DFT results

Formula	Symmetry	Functional	Result
AuS	C2/c	r2SCAN meta-GGA	states at the Fermi level per eV per atom of its element (Au 5d) 0.16; states at the Fermi level per eV per atom of its element (S 3p) 0.32
Ti8PbGe3	Imm2	r2SCAN meta-GGA	volume 16.4 Å³ per atom
MgVFe4	F-43m	r2SCAN meta-GGA	field gradient Vzz (Mg) 0.00 ×10²¹ V/m²; field gradient Vzz (V) 0.00 ×10²¹ V/m²; field gradient Vzz (Fe) -10.2 ×10²¹ V/m²; field gradient's asymmetry (Fe) 0.00
Rh2CuAl3	P4/mmm	optB88-vdW	volume 13.7 Å³ per atom